Simulation summary

Gd2Cl3 in C2/m / r²SCAN+rVV10 shifted to the HSE06 gap / calculated absorption onset energy minus bandgap 0.14 eV / threshold energy for direct absorption of 10 per micrometer 1.58 eV / optical absorption coefficient for vertical transitions at a wavelength of 589 nm 15 per μm / η_max of an ideal 0.5 μm thick solar cell (direct transitions only) 27.3 %
TlBi3O4I2 in Amm2 / r²SCAN shifted to the HSE06 gap / calculated absorption onset energy minus bandgap 0.64 eV / threshold energy for direct absorption of 10 per micrometer 3.17 eV / optical absorption coefficient for vertical transitions at a wavelength of 589 nm 0.00 per μm / η_max of an ideal 0.5 μm thick solar cell (direct transitions only) 3.5 %
CrUMoO6 in P-31c / r²SCAN+U shifted to the HSE06 gap / calculated absorption onset energy minus bandgap 0.17 eV / threshold energy for direct absorption of 10 per micrometer 2.23 eV / optical absorption coefficient for vertical transitions at a wavelength of 589 nm 1.4 per μm / η_max of an ideal 0.5 μm thick solar cell (direct transitions only) 22.1 %
Ag2BaSiSe2S2 in C2 / r²SCAN+rVV10 shifted to the HSE06 gap / calculated absorption onset energy minus bandgap 1.25 eV / threshold energy for direct absorption of 10 per micrometer 3.39 eV / optical absorption coefficient for vertical transitions at a wavelength of 589 nm 0.00 per μm / η_max of an ideal 0.5 μm thick solar cell (direct transitions only) 3.7 %
SrRaP6 in Cm / r²SCAN shifted to the HSE06 gap / calculated absorption onset energy minus bandgap 0.58 eV / threshold energy for direct absorption of 10 per micrometer 2.22 eV / optical absorption coefficient for vertical transitions at a wavelength of 589 nm 8.3 per μm / η_max of an ideal 0.5 μm thick solar cell (direct transitions only) 14.6 %
MgCa3Te4 in P4/mmm / r²SCAN+rVV10 shifted to the HSE06 gap / calculated absorption onset energy minus bandgap 0.55 eV / threshold energy for direct absorption of 10 per micrometer 3.56 eV / optical absorption coefficient for vertical transitions at a wavelength of 589 nm 0.00 per μm / η_max of an ideal 0.5 μm thick solar cell (direct transitions only) 7.6 %
YMnInSe3 in P21/m / r²SCAN+rVV10 shifted to the HSE06 gap / calculated absorption onset energy minus bandgap 0.61 eV / threshold energy for direct absorption of 10 per micrometer 2.78 eV / optical absorption coefficient for vertical transitions at a wavelength of 589 nm 0.00 per μm / η_max of an ideal 0.5 μm thick solar cell (direct transitions only) 11.4 %
LiTbSe2 in R-3m / r²SCAN shifted to the HSE06 gap (remark: 4f levels left out) / calculated absorption onset energy minus bandgap 1.22 eV / threshold energy for direct absorption of 10 per micrometer 3.55 eV / optical absorption coefficient for vertical transitions at a wavelength of 589 nm 0.00 per μm / η_max of an ideal 0.5 μm thick solar cell (direct transitions only) 0.7 %
Bi2AlK3 in Ibam / r²SCAN shifted to the HSE06 gap + spin-orbit coupling / calculated absorption onset energy minus bandgap 0.20 eV / threshold energy for direct absorption of 10 per micrometer 1.43 eV / optical absorption coefficient for vertical transitions at a wavelength of 589 nm 23 per μm / η_max of an ideal 0.5 μm thick solar cell (direct transitions only) 14.7 %
Cs3Sn2Br3Cl4 in Immm / r²SCAN+rVV10 shifted to the HSE06 gap / calculated absorption onset energy minus bandgap 0.00 eV / threshold energy for direct absorption of 10 per micrometer 2.27 eV / optical absorption coefficient for vertical transitions at a wavelength of 589 nm 5.6 per μm / η_max of an ideal 0.5 μm thick solar cell (direct transitions only) 33.2 %
Cs2PbCdO4 in I-4 / r²SCAN shifted to the HSE06 gap / calculated absorption onset energy minus bandgap 0.03 eV / threshold energy for direct absorption of 10 per micrometer 2.98 eV / optical absorption coefficient for vertical transitions at a wavelength of 589 nm 0.00 per μm / η_max of an ideal 0.5 μm thick solar cell (direct transitions only) 14.4 %
VFe3Li2O8 in R-3m / r²SCAN+U shifted to the HSE06 gap / calculated absorption onset energy minus bandgap 0.05 eV / threshold energy for direct absorption of 10 per micrometer 2.50 eV / optical absorption coefficient for vertical transitions at a wavelength of 589 nm 0.00 per μm / η_max of an ideal 0.5 μm thick solar cell (direct transitions only) 15.6 %
ordered K1.5Na0.5AuAs in Pm / r²SCAN+rVV10 shifted to the HSE06 gap / calculated absorption onset energy minus bandgap 0.42 eV / threshold energy for direct absorption of 10 per micrometer 2.06 eV / η_max of an ideal 0.5 μm thick solar cell (direct transitions only) 22.1 %
Ni5P6TeO24 in R3 / r²SCAN+U shifted to the HSE06 gap / calculated absorption onset energy minus bandgap 0.00 eV / threshold energy for direct absorption of 10 per micrometer 0.39 eV / optical absorption coefficient for vertical transitions at a wavelength of 589 nm 6.5 per μm / η_max of an ideal 0.5 μm thick solar cell (direct transitions only) 7.4 %
Re2YbO8 in P-3m1 / r²SCAN+rVV10 shifted to the HSE06 gap / calculated absorption onset energy minus bandgap 0.03 eV / threshold energy for direct absorption of 10 per micrometer 1.25 eV / optical absorption coefficient for vertical transitions at a wavelength of 589 nm 37 per μm / η_max of an ideal 0.5 μm thick solar cell (direct transitions only) 26.2 %
Er5C2Br9 in P2_1/c / r²SCAN+rVV10 shifted to the HSE06 gap (remark: 4f levels left out) / calculated absorption onset energy minus bandgap 0.43 eV / threshold energy for direct absorption of 10 per micrometer 2.95 eV / optical absorption coefficient for vertical transitions at a wavelength of 589 nm 0.018 per μm / η_max of an ideal 0.5 μm thick solar cell (direct transitions only) 14.4 %